Calculated properties

r2SCAN meta-GGA gives Sr3TeO6 in P21/c an E_form of -2.55 eV atom⁻¹. r2SCAN+U predicts that LiMnF4 in P21/c has an opposite-spin valence band edge below the VBM of 2.08 eV and an opposite-spin CBM relative to the overall CBM of 1.82 eV.